formula  space group  case  measured  theory  remark  result
NaCl-type strontium selenide  -  -  -  DFT (PBE)  -  directionally averaged hole effective mass (harmonic mean) 0.431 m0
CsLuSeTe  Pmm2  -  -  DFT (PBE)  doubtful  directionally averaged hole effective mass (harmonic mean) 0.931 m0
WMoO6  P21  -0.75% uniaxial strain along [010]  -  PW91  -  directionally averaged hole effective mass (harmonic mean) 1.711 m0
ilmenite magnesium metastannate  -  at a pressure of 2.5 GPa  -  TASK  -  directionally averaged hole effective mass (harmonic mean) 1.886 m0
KTaO3  Pm-3m  -1.2% biaxial strain in the (001) plane  -  DFT (PBEsol)  doubtful  directionally averaged hole effective mass (harmonic mean) 1.427 m0
CsInOS  Pmm2  -  -  PW91  -  directionally averaged hole effective mass (harmonic mean) 1.206 m0
HgZnSSe  R3m  -  -  GLLB-SC  -  directionally averaged hole effective mass (harmonic mean) 0.188 m0
zincblende zinc(II) oxide  -  at a pressure of 15 GPa  ZnO (P63mc) at ambient pressure: hole mass = 0.59 m_e (overall value)  WC  -  directionally averaged hole effective mass (harmonic mean) 0.378 m0
GeSiO4  I-4  -  -  DFT (PBEsol)  doubtful  directionally averaged hole effective mass (harmonic mean) 5.460 m0
GeSiC2  P-4m2  -  -  DFT (PBE)  -  directionally averaged hole effective mass (harmonic mean) 0.415 m0
TiSiC2  R3m  -  -  DFT (PBEsol)  -  directionally averaged hole effective mass (harmonic mean) 1.374 m0; Voigt–Reuss–Hill shear modulus 63.96 GPa; modulus of elasticity (Hill average) 172.5 GPa; elastic stiffness c11 349.4 GPa; elastic stiffness c12 113.5 GPa
InBPSb  R3m  (0001) in-plane biaxial strain of +3%, no out-of-plane cell relaxation  -  LDA+SOC  doubtful: the gap is so narrow that the bands may be inverted  directionally averaged hole effective mass (harmonic mean) 0.085 m0